Compound & Symmetry & Method & Remark & Result \\
\hline
Ag2 Ni5 Zr1 & I4/mmm & DFT (PBEsol) & - & unit cell volume 208.8 Å³; number of formula units Z 2; volume per atom 13.05 Å³ \\
Ba2 O6 Tl1 V1 & Fm$\bar{3}$m & SevenNet-l3i5 (machine-learned potential) & - & cell volume V 585.3 Å³; number of atoms in the cell 40; volume per atom 14.63 Å³ \\
Fe8 Nb3 Zr1 & I$\bar{4}$2d & r2SCAN meta-GGA & - & unit-cell volume 671.0 Å³; number of formula units Z 4 \\
Ag1 Ir1 S2 & R$\bar{3}$m & r2SCAN meta-GGA & - & cell volume V (hexagonal axes) 235.9 Å³; number of formula units Z 3 \\
Hf2 Mo1 O7 & P$\bar{1}$ & r²SCAN+rVV10 & - & cell volume V 487.2 Å³; number of formula units Z 4; volume per atom 12.18 Å³ \\
β-brass (ZnCu) & Pm$\bar{3}$m & DFT (PBEsol) & - & unit cell volume (Z = 1) 24.59 Å³; volume per atom 12.29 Å³ \\
Ce1 Fe1 Ge2 & Cmcm & PET-OMat-S (machine-learned potential) & - & conventional cell volume (16 atoms) 296.8 Å³ \\
Ga1 In3 P4 & P1 & DFT (PBE) & - & cell volume V 199.9 Å³; number of formula units Z 1 \\
F6 Mg1 Pb1 & Fm$\bar{3}$m & DFT-LDA & - & cell volume 508.1 Å³; number of formula units Z 4 \\
Sn4Ge3C & P-43m & DFT (PBE) & - & cell volume V 210.0 Å³; number of atoms in the cell 8; volume per atom 26.24 Å³ \\
Ga2 In1 P2 Sb1 & Cm & PET-OMAD-S (machine-learned potential) & - & cell volume (Z = 2) 291.6 Å³ \\
As2FeGaO6 & R3m & MACE-MPA-0 (machine-learned potential) & not the ground state & volume of the unit cell (hexagonal axes) 408.7 Å³; number of formula units Z 3 \\